| compound | symmetry | functional | remark | result |
|---|---|---|---|---|
| C₉H₉ClO₃ | No. 4 | rVV10 | - | unit cell volume (44 atoms) 436.3 Å³ |
| Ag₂Cl₆Tc | No. 148 | r²SCAN+rVV10 | - | unit cell volume (hexagonal axes, 27 atoms) 606.1 Å³; volume per atom 22.45 Å³ |
| Au₃BiTe₄ | No. 139 | r2SCAN | - | conventional cell volume (Z = 2) 421.4 Å³ |
| BaTe2 | I4/mcm | r²SCAN+rVV10 | - | conventional cell volume (12 atoms) 465.0 Å³ |
| Ga₂PdPt₅ | No. 55 | r2SCAN | - | volume of the unit cell 237.9 Å³; number of atoms in the cell 16; volume per atom 14.87 Å³ |
| AgCu₂InSe₄Ti | No. 111 | PBEsol | - | unit-cell volume 219.4 Å³; number of atoms in the cell 9 |
| CuNiV₂ | No. 12 | SevenNet-l3i5 (machine-learned potential) | doubtful: it relaxed to a cell whose proportions differ from the given one's by over 8% | unit cell volume 192.7 Å³; number of atoms in the cell 16 |
| MnV₃O₂(OH)₉·H₂O | No. 1 | r²SCAN+U+rVV10 | - | volume of the conventional unit cell 211.7 Å³; number of atoms in the cell 27 |
| AgCo₂Sn₄ | No. 12 | r2SCAN | - | volume of the unit cell 274.0 Å³; number of atoms in the cell 14; volume per atom 19.57 Å³ |
| CdMgTe₂ | No. 122 | PET-OMat-S (machine-learned potential) | - | volume of the unit cell 566.7 Å³; number of formula units Z 4; volume per atom 35.42 Å³ |
| C2SiN4 | Pm | PET-OMAD-S (machine-learned potential) | doubtful: the cell isn't fully relaxed | conventional cell volume (Z = 2) 104.0 Å³; volume per atom 7.425 Å³ |
| K₂MoO₆Zr | No. 123 | PBE | - | unit cell volume (10 atoms) 136.0 Å³ |
| Ru₃Y₄Zn | No. 123 | r2SCAN | - | unit cell volume 161.4 Å³; number of atoms in the cell 8 |
| O₂PbS₂SrZn₂ | No. 156 | LDA+U | - | cell volume V (Z = 1) 145.7 Å³ |
| Ge₃Si₄Sn | No. 156 | PBEsol | - | volume of the unit cell 181.0 Å³; number of formula units Z 1; volume per atom 22.63 Å³ |
| Co₂N₂Sr | No. 140 | HSEsol | - | cell volume 287.0 Å³; number of formula units Z 4; volume per atom 14.35 Å³ |
| Pb₅S₃Te₂ | No. 166 | PBEsol | - | volume of the conventional unit cell (hexagonal axes) 856.3 Å³; number of formula units Z 3 |
| NbWMo4 | Cmmm | HISS | - | unit cell volume 188.8 Å³; number of atoms in the cell 12 |
| NdIr2 | Fd-3m | AM05+U | - | cell volume (24 atoms) 437.8 Å³ |
| B₆Ta | No. 164 | r2SCAN | - | conventional cell volume (Z = 10) 605.5 Å³ |
| HfCoAl | Amm2 | PBE | - | volume of the conventional unit cell (24 atoms) 364.6 Å³ |
| Mg₂STe₂Zn | No. 156 | PBE | - | conventional cell volume (6 atoms) 175.3 Å³ |
| rock-salt TiN | Fm-3m | r²SCAN+rVV10 | - | unit cell volume (8 atoms) 75.87 Å³ |
| AcCa₂Se₄Tl | No. 10 | r²SCAN+rVV10 | - | unit-cell volume 234.2 Å³; number of atoms in the cell 8 |
| ScLuAlInO6 | R3 | PBE | - | unit-cell volume (hexagonal axes, 30 atoms) 385.9 Å³ |
| RbKPdBrCl3 | Pm | vdW-DF2 | - | unit cell volume 230.5 Å³; number of atoms in the cell 7; volume per atom 32.93 Å³ |
| AsIr₂Rh₂Si₃ | No. 14 | r2SCAN | - | unit cell volume (32 atoms) 465.9 Å³ |
| Al₃As₅Ga₃P | No. 146 | PET-OMat-S (machine-learned potential) | - | cell volume (hexagonal axes, Z = 3) 834.0 Å³ |
| AsFe₂Ga | No. 4 | LDA | - | volume of the conventional unit cell (8 atoms) 94.50 Å³; volume per atom 11.81 Å³ |
| CoFeNi₄ | No. 25 | r2SCAN | - | conventional cell volume 64.62 Å³; number of atoms in the cell 6; volume per atom 10.77 Å³ |
| In2NAs | P3m1 | PBEsol | - | cell volume 84.72 Å³; number of formula units Z 1 |
| GeSb3Te6 | P21/m | r²SCAN+rVV10 | - | unit cell volume 658.4 Å³; number of formula units Z 2 |